| Formula | Symmetry | Theory | Remark | Result |
|---|---|---|---|---|
| rocksalt YTe | - | DFT (r2SCAN) | - | cell volume (8 atoms) 234.3 Å³; volume per atom 29.29 Å³ |
| Sc3CoGa3Ge2 | P-62m | DFT (PBEsol) | - | cell volume 146.8 Å³; number of formula units Z 1; volume per atom 16.31 Å³ |
| SrMgSn | Pnma | DFT (r2SCAN) | - | cell volume 355.3 Å³; number of atoms in the cell 12 |
| Sn5PbSe8 | C2/m | r2SCAN+rVV10 | - | cell volume (Z = 2) 745.0 Å³ |
| InNbO3 | R-3 | r2SCAN+rVV10 | - | cell volume (hexagonal axes, 30 atoms) 504.3 Å³; volume per atom 16.81 Å³ |
| CsRb3Se2 | P-4m2 | SevenNet-0 (machine-learned potential) | - | cell volume 279.5 Å³; number of atoms in the cell 6; volume per atom 46.58 Å³ |
| Tl2MnBr2Cl2 | C2/m | r2SCAN+U+rVV10 | - | cell volume 409.4 Å³; number of formula units Z 2 |
| Rb2LiNbS4 | Fddd | r2SCAN+rVV10 | - | cell volume (Z = 8) 1841 Å³ |
| BaFeAsF | P4/nmm | DFT (r2SCAN) | - | cell volume (Z = 2) 165.9 Å³ |
| C24H12Br2O6 | P-1 | r2SCAN+rVV10 | - | cell volume 487.1 Å³; number of atoms in the cell 44 |
| Zn2CdTe3 | Cmc21 | r2SCAN+D3(BJ)-ATM | - | cell volume (24 atoms) 724.8 Å³ |
| MgInNO | Pmc21 | DFT (PBEsol) | - | cell volume (Z = 2) 111.5 Å³; volume per atom 13.93 Å³ |
| A15 Ta3Sn | - | PET-MAD-S 1.6 (machine-learned potential) | - | cell volume (Z = 2) 147.4 Å³ |
| VMoO5 | I4mm | DFT (PBE) | - | cell volume 233.6 Å³; number of formula units Z 2 |
| spinel CdCr2O4 | Fd-3m | r2SCAN+rVV10 | - | cell volume (Z = 8) 632.8 Å³ |
| ThSc | P4/mmm | DFT (r2SCAN) | - | cell volume 57.07 Å³; number of formula units Z 1; volume per atom 28.54 Å³ |
| Ti4AuC2Sb | P-6m2 | vdW-DF-cx | - | cell volume (Z = 1) 113.1 Å³ |
| 2H-AuAlO2 | P63/mmc | DFT (PBE) | - | cell volume 92.90 Å³; number of formula units Z 2 |
| Y3AgZn2 | P4/mmm | DFT (PBEsol) | - | cell volume 132.9 Å³; number of atoms in the cell 6 |
| ScIr6Si4 | P-6m2 | DFT (r2SCAN) | - | cell volume (11 atoms) 158.3 Å³; volume per atom 14.39 Å³ |
| TaNb3PN3 | Cm | DFT (r2SCAN) | - | cell volume (16 atoms) 193.7 Å³ |
| K2Au2SnS4 | P-1 | PBE0 | it relaxed far from the starting structure | cell volume 579.4 Å³; number of formula units Z 2; volume per atom 32.19 Å³ |
| Pb3Se4 | C2/m | hybrid DFT (HSE06) | - | cell volume 423.6 Å³; number of formula units Z 2; volume per atom 30.26 Å³ |
| Gd3Sn7 | Cmmm | MACE-MPA-0 (machine-learned potential) | - | cell volume (Z = 2) 532.6 Å³ |
| Nb4AgAu5 | P4/mmm | DFT (r2SCAN) | - | cell volume (10 atoms) 173.9 Å³ |
| Ag8Hg4Sn3TcSe16 | Cm | r2SCAN+rVV10 | - | cell volume 1739 Å³; number of atoms in the cell 64; volume per atom 27.17 Å³ |
| CaLaNb2O6 | R32 | DFT (PBEsol) | - | cell volume (hexagonal axes, Z = 3) 378.0 Å³ |
| AlIn3P4 | P-43m | DFT (r2SCAN) | - | cell volume 194.2 Å³; number of formula units Z 1 |
| Nd2Rh3CuGe4 | C222 | DFT (r2SCAN) | - | cell volume 358.8 Å³; number of formula units Z 2 |
| MnNiO2 | P4/mmm | DFT (PBEsol) | - | cell volume 37.51 Å³; number of formula units Z 1 |
| Co3Cu | P-6m2 | SevenNet-0 (machine-learned potential) | - | cell volume 44.30 Å³; number of atoms in the cell 4; volume per atom 11.07 Å³ |
| CoFe4Al3O12 | R3 | r2SCAN+U | - | cell volume (hexagonal axes, Z = 3) 557.4 Å³ |